Computed values

the study of a defect in HSE06 (in r²SCAN+rVV10's lattice) run on CuHgI3 in C222_1, no. 20, interstitial H atom finished: defect's donor level by HSE06, below the conduction-band bottom = 0.75 eV, defect's deepest level by HSE06, from the nearer band edge = 0.75 eV
the study of a defect in HSE06 (with r²SCAN's lattice and size correction) run on ilmenite-type lithium metaniobate in R-3, no. 148, Li vacancy defect finished: defect's donor level by HSE06, below the conduction-band bottom = 4.41 eV, defect's acceptor level by HSE06, above the valence-band top = 1.20 eV, defect's deepest level by HSE06, from the nearer band edge = 1.20 eV